{"compound": "CdZn2Te3 (cadmium zinc telluride)", "space_group": "Cmc21", "method": "bond-order (force field)", "volume of the conventional unit cell (Z = 4) [Å³]": 705.7}
{"compound": "SrPbZr3O8 (strontium lead zirconium oxide)", "space_group": "Cm", "method": "HSE06", "volume of the conventional unit cell [Å³]": 405.9, "number of atoms in the cell": 26}
{"compound": "CsNpSbO6", "space_group": "Imma", "method": "r2SCAN", "volume of the conventional unit cell [Å³]": 613.4, "number of atoms in the cell": 36}
{"compound": "MgHfZr4N6 (magnesium hafnium zirconium nitride)", "space_group": "C2/m", "method": "r2SCAN", "volume of the conventional unit cell [Å³]": 281.5, "number of atoms in the cell": 24}
{"compound": "LiCuCr4Te8 (lithium copper chromium telluride)", "space_group": "F-43m", "method": "r2SCAN", "volume of the conventional unit cell [Å³]": 1445, "number of atoms in the cell": 56}
{"compound": "A15 Mo3Pt", "space_group": "Pm-3n", "method": "HSE06", "volume of the conventional unit cell (8 atoms) [Å³]": 121.9}
{"compound": "CsPdGaF6", "space_group": "P312", "method": "r2SCAN", "volume of the conventional unit cell (9 atoms) [Å³]": 169.0, "volume per atom [Å³]": 18.78}
{"compound": "Ni3Pb2S2 (nickel lead sulfide)", "space_group": "R-3m", "method": "SevenNet-l3i5 (machine-learned potential)", "volume of the conventional unit cell (hexagonal axes) [Å³]": 383.2, "number of atoms in the cell": 21}
{"compound": "alpha-Li2IrO3", "space_group": "C2/m", "method": "revPBE+D3", "volume of the conventional unit cell (Z = 4) [Å³]": 211.2}
{"compound": "Ta2VAu2C2 (tantalum vanadium gold carbide)", "space_group": "R-3m", "method": "r2SCAN", "volume of the conventional unit cell (hexagonal axes) [Å³]": 283.5, "number of atoms in the cell": 21, "volume per atom [Å³]": 13.50}
{"compound": "La3TaO7 (lanthanum tantalum oxide)", "space_group": "C2221", "method": "HSEsol", "volume of the conventional unit cell [Å³]": 651.3, "number of atoms in the cell": 44, "volume per atom [Å³]": 14.80}
{"compound": "Zn3Ga6Ge3As4P8", "space_group": "C2", "method": "r2SCAN", "volume of the conventional unit cell [Å³]": 1002, "number of formula units Z": 2}
{"compound": "Mg2GeO4", "space_group": "C2/m", "method": "TPSS", "volume of the conventional unit cell [Å³]": 142.2, "number of atoms in the cell": 14}
{"compound": "LiNi2CuB2 (lithium nickel copper boride)", "space_group": "P6222", "method": "r2SCAN", "volume of the conventional unit cell [Å³]": 174.6, "number of atoms in the cell": 18}
{"compound": "intermetallic VFePd4", "space_group": "Cmmm", "method": "MACE-MPA-0 (machine-learned potential)", "volume of the conventional unit cell (Z = 2) [Å³]": 173.2}
{"compound": "CeNi5SnSi2 (cerium nickel tin silicide)", "space_group": "Cmcm", "method": "r2SCAN", "volume of the conventional unit cell [Å³]": 537.5, "number of atoms in the cell": 36}
{"compound": "intermetallic MgCu4Al", "space_group": "F-43m", "method": "HSE06", "volume of the conventional unit cell (Z = 4) [Å³]": 332.2}
{"compound": "BaCaSi (barium calcium silicide)", "space_group": "Pnma", "method": "r2SCAN", "volume of the conventional unit cell [Å³]": 396.1, "number of formula units Z": 4}
{"compound": "intermetallic Ti2TaCu3", "space_group": "P2/m", "method": "r2SCAN", "volume of the conventional unit cell [Å³]": 85.83, "number of formula units Z": 1, "volume per atom [Å³]": 14.30}
{"compound": "intermetallic Ru2CoCu", "space_group": "Pmm2", "method": "PET-OMat-S (machine-learned potential)", "volume of the conventional unit cell [Å³]": 50.81, "number of atoms in the cell": 4}
{"compound": "FePt3", "space_group": "I4/mmm", "method": "r2SCAN", "volume of the conventional unit cell [Å³]": 117.9, "number of formula units Z": 2, "volume per atom [Å³]": 14.73}
{"compound": "GeIr2Se2S", "space_group": "Pc", "method": "r2SCAN+rVV10", "volume of the conventional unit cell [Å³]": 212.5, "number of formula units Z": 2}
{"compound": "intermetallic HfCu2", "space_group": "I4/mmm", "method": "PET-OMat-S (machine-learned potential)", "volume of the conventional unit cell (6 atoms) [Å³]": 90.75}
{"compound": "TaTi2Si3C6", "space_group": "P3m1", "method": "r2SCAN", "volume of the conventional unit cell [Å³]": 142.5, "number of atoms in the cell": 12}
{"compound": "RbNa5H6 (rubidium sodium hydride)", "space_group": "P-62m", "method": "PBEsol", "volume of the conventional unit cell (12 atoms) [Å³]": 191.8}
{"compound": "Rb4MnSbCl12", "space_group": "P4/mmm", "method": "r2SCAN+U+rVV10", "volume of the conventional unit cell (18 atoms) [Å³]": 492.7}
{"compound": "Ba2BiTaO6 (barium bismuth tantalum oxide)", "space_group": "Amm2", "method": "PBEsol", "volume of the conventional unit cell [Å³]": 333.6, "number of atoms in the cell": 20}
{"compound": "V2WTiO8 (vanadium tungsten titanium oxide)", "space_group": "Pm", "method": "PW91", "volume of the conventional unit cell (12 atoms) [Å³]": 127.9, "volume per atom [Å³]": 10.66}
{"compound": "Fe5Ru4Si3 (iron ruthenium silicide)", "space_group": "Imm2", "method": "SevenNet-0 (machine-learned potential)", "volume of the conventional unit cell (24 atoms) [Å³]": 297.7}
{"compound": "intermetallic Lu2Au2In", "space_group": "P4/mbm", "method": "r2SCAN", "volume of the conventional unit cell [Å³]": 221.5, "number of formula units Z": 2, "volume per atom [Å³]": 22.15}
{"compound": "La3Mg2Nb3O14 (lanthanum magnesium niobium oxide)", "space_group": "P1", "method": "r2SCAN", "volume of the conventional unit cell (22 atoms) [Å³]": 290.4, "volume per atom [Å³]": 13.20}
{"compound": "Bi2Cd2S3I4", "space_group": "P-3m1", "method": "r2SCAN+D4", "volume of the conventional unit cell (Z = 1) [Å³]": 347.6, "volume per atom [Å³]": 31.60}